Simulation summary

tetragonal Mn1 V2 in I4/mmm was studied in PBEsol+DMFT, where its electronic heat capacity coefficient γ equals 4.134 mJ/(mol K²). Within PBEsol+DMFT, tetragonal Mn1 Nb1 Sb1 in P4/nmm is found to have an electronic heat capacity coefficient γ of 9.180 mJ/(mol K²). Within PBEsol+DMFT, orthorhombic Al2 B2 Ir1 Mn2 in Cmmm is found to have an electronic heat capacity coefficient γ of 26.901 mJ/(mol K²). Within PBEsol+DMFT, tetragonal Ca2 Nb1 O4 in I4/mmm is found to have an electronic heat capacity coefficient γ of 11.018 mJ/(mol K²). tetragonal Se1 V2 in P4/nmm (+0.8% [001] uniaxial strain) was studied in PBEsol+DMFT, where its electronic heat capacity coefficient γ equals 8.052 mJ/(mol K²). trigonal Ba2 O6 Ru1 Sb2 Sr1 in P-3m1 was studied in PBEsol+DMFT, where its electronic heat capacity coefficient γ equals 7.24 mJ/(mol K²). Within PBEsol+DMFT, tetragonal Co1 Fe1 Ga2 Hf2 Ir2 in P-4m2 is found to have an electronic heat capacity coefficient γ of 22.056 mJ/(mol K²). Within PBEsol+DMFT, TaFeRu2 in P4/mmm is found to have an electronic heat capacity coefficient γ of 29.760 mJ/(mol K²). Within PBEsol+DMFT, Ti2ZnN in P63/mmc is found to have an electronic heat capacity coefficient γ of 5.920 mJ/(mol K²). Within PBEsol+DMFT, hexagonal S1 V1 in P-6m2 is found to have an electronic heat capacity coefficient γ of 5.524 mJ/(mol K²). Within PBEsol+DMFT, PdRu5Ge3 in Amm2 (on the lattice of PdPt5Ge3) is found to have an electronic heat capacity coefficient γ of 41.580 mJ/(mol K²). Within PBEsol+DMFT, monoclinic Ni1 Pt4 in C2/m is found to have an electronic heat capacity coefficient γ of 26.910 mJ/(mol K²). orthorhombic Al6 Co1 Pt1 Rh4 in Amm2 was studied in PBEsol+DMFT, where its electronic heat capacity coefficient γ equals 10.86 mJ/(mol K²). hexagonal Co1 Se2 V6 in P-62m was studied in PBEsol+DMFT, where its electronic heat capacity coefficient γ equals 28.656 mJ/(mol K²). Within PBEsol+DMFT, the hexagonal Ga1 Ni1 Ta1 (11-20) surface in P-6m2 (thickness t = 8.2 Å) is found to have an electronic heat capacity coefficient γ of 7.800 mJ/(mol K²). Within PBEsol+DMFT, a nanosheet of hexagonal As1 Ni2 Se2 in P6_3/mmc (4 ML) is found to have an electronic heat capacity coefficient γ of 7.200 mJ/(mol K²).